Computed values

Calculations on a free-standing 2D crystal of Mo2SSe2Te (P21/m) (1-layer) with PET-MAD-S 1.6+D3(BJ) (machine-learned potential) yield a cleavage energy of 0.40 J/m2.
With isotropic Eliashberg theory in PBEsol, we obtain for CaAg2Tl (Pmma) an isotropic Eliashberg Tc of 0.1 K.
Calculations on GaAl2As3 (I-4m2) with GLLB-SC yield a hole effective mass (harmonic mean over directions) of 0.228 m0.
Calculations on ScSn (I41/amd) with r²SCAN yield a solar absorptivity of a planar surface of 46 %, a LSPR quality factor −ε′/ε″ (λ = 633 nm) of 0.00, a 633 nm reflectivity of 53 %, a T_vis (daylight, 10 nm thick film) of 18 %, a difference in %R between polarizations (λ = 633 nm) of 15 points and a ratio of the second-largest to the largest principal plasma energy of 1.
Calculations on HfZrSi2O8 (C222) (-0.5% uniaxial strain along [100]) with GGA-PBE yield a lowest zone-center optical phonon frequency (negative if imaginary) of 100.2 cm^-1.
Calculations on NaBa2TcH6 (Fm-3m) with HSE yield a theoretical minimum direct energy gap of 2.43 eV.
With GGA-PBEsol, we obtain for MoW2 (I4/mmm) (cell parameters taken from NbW2) (remark: without LO-TO splitting) a top zone-centre optical mode of 231 cm^-1.
Calculations on SnCu2Sb (P-6m2) with vdW-DF-cx yield an atomic volume of 19.3 Å3/atom.
Calculations on Zr4BeP (I422) with r²SCAN yield an energy relative to competing phases of -14 meV/atom.
With GGA-PBE, we obtain for Ta2RuB2 (P4/mbm) a heat of formation of -0.67 eV atom⁻¹.
With r2SCAN+D3, we obtain for H6P3O5Cl3 (P1) a net magnetization of 0.00 μ_B/atom.
With HSEsol, we obtain for a free-standing 2D crystal of InSbSTe2 (cell parameters taken from BiSbSTe2) a theoretical minimum direct band gap of 1.017 eV.